Simulation summary

Cr₂MnSi₆ (Immm, No. 71) | DFT (PBE) | cell volume: 213.5 Å³ | number of formula units Z: 2 | volume per atom: 11.86 Å³
Hf₄Sn₂SiGeO₁₆ (Pmmm, No. 47) | SevenNet-0+D3(BJ) (machine-learned potential) | cell volume (24 atoms): 276.2 Å³
MnAlSb₂O₆ (P1̄, No. 2) | r2SCAN+rVV10 | cell volume V (20 atoms): 287.4 Å³
Co₂CuNi (Cmmm, No. 65) | DFT (PBEsol) | unit cell volume: 84.96 Å³ | number of atoms in the cell: 8
Li₂Mn₃(BO₃)₃ (P1, No. 1) | r2SCAN+U | unit cell volume: 176.8 Å³ | number of atoms in the cell: 17
C11H16N2O3 (P-1) | r2SCAN+rVV10 | volume of the conventional unit cell: 540.8 Å³ | number of formula units Z: 2 | volume per atom: 8.450 Å³
GaNH₂ (P3̄m1, No. 164) | r2SCAN+D4 | volume of the unit cell (8 atoms): 84.32 Å³ | volume per atom: 10.54 Å³
ScCu8Au3 (P3m1) | r2SCAN meta-GGA | unit cell volume (Z = 1): 163.2 Å³ | volume per atom: 13.60 Å³